Q: What does DFT (r2SCAN) give for NiO2Sb(110) surface [C2221] (t_film = 8.8 Å)?
A: The net magnetic moment is 0.3 μB per atom.

Q: What does r²SCAN+U give for CuGd3O6 [P-1]?
A: The lowest optical vibration at Γ is 53 cm⁻¹.

Task: estimate the r²SCAN+SOC result for AgLi2Sn2 [I41/amd] (remark: The undoped crystal's own electrons and holes change the coefficient by 10 μV/K or more up to 10²¹ per cm³ at 300 K, up to 10²¹ at 600 K and up to 10²¹ at 900 K, and the second set's often at heavier doping and lower temperature too. Those values hang on the overlap, and on giving electrons and holes the same relaxation time. r2SCAN can close a real gap).
Answer: undoped Seebeck coefficient (a, 300 K) 5 μV/K, undoped Seebeck coefficient (a, 600 K) 9 μV/K, undoped Seebeck coefficient (a, 900 K) 13 μV/K, undoped Seebeck coefficient (c, 300 K) 8 μV/K, undoped Seebeck coefficient (c, 600 K) 14 μV/K and undoped Seebeck coefficient (c, 900 K) 19 μV/K

Q: What does r²SCAN+rVV10 give for BiNd3S8Tl4 [R-3m]?
A: The electron mass (in the ab plane) is 0.48 m_e and the electron mass (along c) is 0.35 m_e.